Zn2Sn3O8 (zinc tin oxide) (C2/m), electron transport; r²SCAN + spin-orbit coupling; Seebeck coefficient at 600 K (doping 1e+18 per cm³): -404 μV/K; Seebeck coefficient at 600 K (doping 1e+19 per cm³): -214 μV/K; Seebeck coefficient at 600 K (doping 1e+20 per cm³): -71 μV/K
MgCdSe2 (magnesium cadmium selenide) (Cm), electron transport; r²SCAN + spin-orbit coupling; Seebeck coefficient at 600 K (doping 1e+18 per cm³): -360 μV/K; Seebeck coefficient at 600 K (doping 1e+19 per cm³): -175 μV/K; Seebeck coefficient at 600 K (doping 1e+20 per cm³): -54 μV/K
PbSe2 (lead selenide) (I4/mcm), holes; HSE06 + spin-orbit coupling; Seebeck coefficient at 600 K (doping 1e+18 per cm³): -47 μV/K; Seebeck coefficient at 600 K (doping 1e+19 per cm³): -12 μV/K; Seebeck coefficient at 600 K (doping 1e+20 per cm³): 123 μV/K; Seebeck coefficient at 600 K (doping 1e+21 per cm³): 52 μV/K
K2PdP2 (potassium palladium phosphide) (Cmcm), holes; HSE06 + spin-orbit coupling; Seebeck coefficient at 600 K (doping 1e+18 per cm³): 739 μV/K; Seebeck coefficient at 600 K (doping 1e+19 per cm³): 540 μV/K; Seebeck coefficient at 600 K (doping 1e+20 per cm³): 342 μV/K; Seebeck coefficient at 600 K (doping 1e+21 per cm³): 146 μV/K
CaSn5Te6 (calcium tin telluride) (C2/m), holes; r²SCAN + spin-orbit coupling (remark: The undoped crystal's own electrons and holes change the coefficient by 10 μV/K or more up to 10¹⁸ per cm³ at 600 K and up to 10¹⁹ at 900 K, and the second set's often at heavier doping and lower temperature too. Those values hang on the gap, and on giving electrons and holes the same relaxation time. r2SCAN usually makes a gap too narrow. HSE06 gives these bands a gap of 0.51 eV); Seebeck coefficient at 600 K (doping 1e+18 per cm³): 401 μV/K; Seebeck coefficient at 600 K (doping 1e+19 per cm³): 297 μV/K; Seebeck coefficient at 600 K (doping 1e+20 per cm³): 168 μV/K; Seebeck coefficient at 600 K (doping 1e+21 per cm³): 66 μV/K
MgHgSe2 (magnesium mercury selenide) (Cm), electron transport; r²SCAN + spin-orbit coupling; Seebeck coefficient at 600 K (doping 1e+18 per cm³): -331 μV/K; Seebeck coefficient at 600 K (doping 1e+19 per cm³): -153 μV/K; Seebeck coefficient at 600 K (doping 1e+20 per cm³): -50 μV/K
Ba4AgSb3O12 (Im-3m), electron transport; HSE06 + spin-orbit coupling; Seebeck coefficient at 600 K (doping 1e+18 per cm³): -416 μV/K; Seebeck coefficient at 600 K (doping 1e+19 per cm³): -224 μV/K; Seebeck coefficient at 600 K (doping 1e+20 per cm³): -75 μV/K
α-WC, holes; HSE06 + spin-orbit coupling; Seebeck coefficient at 600 K (doping 1e+18 per cm³): 7 μV/K; Seebeck coefficient at 600 K (doping 1e+19 per cm³): 7 μV/K; Seebeck coefficient at 600 K (doping 1e+20 per cm³): 8 μV/K; Seebeck coefficient at 600 K (doping 1e+21 per cm³): 20 μV/K
Ba-Mg-Pb compound BaMg2Pb2 (P4/nmm), holes; HSE06 + spin-orbit coupling; Seebeck coefficient at 600 K (doping 1e+18 per cm³): -38 μV/K; Seebeck coefficient at 600 K (doping 1e+19 per cm³): -38 μV/K; Seebeck coefficient at 600 K (doping 1e+20 per cm³): -43 μV/K; Seebeck coefficient at 600 K (doping 1e+21 per cm³): -57 μV/K
HfRh3B (hafnium rhodium boride) (Pm-3m), electron transport; HSE06 + spin-orbit coupling; Seebeck coefficient at 600 K (doping 1e+20 per cm³): -94 μV/K
LaCuTeS (P21/c), holes; r²SCAN + spin-orbit coupling (remark: The undoped crystal's own electrons and holes change the coefficient by 10 μV/K or more up to 10¹⁸ per cm³ at 600 K and up to 10¹⁹ at 900 K, and the second set's often at heavier doping and lower temperature too. Those values hang on the gap, and on giving electrons and holes the same relaxation time. r2SCAN usually makes a gap too narrow. HSE06 gives these bands a gap of 0.87 eV); Seebeck coefficient at 600 K (doping 1e+18 per cm³): 462 μV/K; Seebeck coefficient at 600 K (doping 1e+19 per cm³): 320 μV/K; Seebeck coefficient at 600 K (doping 1e+20 per cm³): 165 μV/K; Seebeck coefficient at 600 K (doping 1e+21 per cm³): 64 μV/K
Zr3Ni4Sb2As2 (I-42m), electron transport; HSE06 + spin-orbit coupling; Seebeck coefficient at 600 K (doping 1e+18 per cm³): -566 μV/K; Seebeck coefficient at 600 K (doping 1e+19 per cm³): -376 μV/K; Seebeck coefficient at 600 K (doping 1e+20 per cm³): -216 μV/K; Seebeck coefficient at 600 K (doping 1e+21 per cm³): -92 μV/K